Simulation summary

Formula; Symmetry; Case; Functional; Remark; Result
triclinic C13H14BrNO3S; P-1; -; r²SCAN+rVV10; -; "H–N nearest-neighbor distance 1.03 Å; C–H nearest-neighbor distance 1.08 Å; shortest C–C distance 1.39 Å; O–S nearest-neighbor distance 1.46 Å; C–Br nearest-neighbor distance 1.90 Å"
MgSi0.125Ge0.875As2; I-42d; randomly mixed alloy; r2SCAN; -; "mixing energy 0.3 meV/atom; enthalpic interaction parameter 0.011 eV per shared site; ρ 4.09 g/cm³; departure of the cell volume from Vegard's law (positive if larger) 0.0 %"
Co5Rh; Cmmm; -; r2SCAN; -; Rh magnetic moment 0.87 μ_B
amorphous zirconium-silicon-oxygen (16.7 at.% Zr, 16.7 at.% Si and 66.7 at.% O); -; Nb dopant on a Zr site; HSE06; "this method failed its lab check; a learned potential made the glass"; "standard deviation of the (+1/0) charge transition level above the VBM across sites 0.50 eV; standard deviation of the (0/-1) charge transition level above the VBM across sites 0.34 eV"
orthorhombic InGa2AsSb2; Imm2; (100) face, film 8.6 angstroms in thickness; r2SCAN; -; surface electron affinity (EA) 3.86 eV
beta-diplatinum silicide; -; -; r²SCAN, intrinsic part, bands filled at 300 K; -; "collinear spin Hall conductivity from r2SCAN with spins parallel to the spin current 200 ħ/e S/cm; spin Hall conductivity σSH from the r2SCAN meta-GGA 136 ħ/e S/cm"
tetragonal MnPt4Ni5; P4/m; -; v2-sregTM; -; "D(E) averaged from about 0.2 eV below to about 0.2 eV above EF 1.054 states/eV per atom; spin polarization near the Fermi level -44.48 %; largest on-site spin moment 3.470 μ_B"
Ca2Au5Si2; P4/mmm; -; r2SCAN; -; density of states at the Fermi level 0.29 per eV per atom
BaSr4; C2/m; -; r2SCAN; -; calculated band-gap energy 0.00 eV
Tb2Cu(SO4)2(OH)4; P21/c; at 300 K; r2SCAN; -; third- to second-order force ratio F3/F2 in percent at classical thermal displacements 15
orthorhombic yttrium oxytungstate (Y2WO6); P2_12_12_1; -; r2SCAN; signs depend on the cell's orientation; "electro-optic tensor element r52 0.23 pm/V; electro-optic tensor element r41 0.15 pm/V; electro-optic tensor element r63 0.13 pm/V"
monoclinic SnGe11; Cm; Sb dopant on a Sn site, on 1 of 4 sublattice sites; PBEsol; -; D(E) averaged from about 0.4 eV below to about 0.4 eV above EF 0.149 states/eV per atom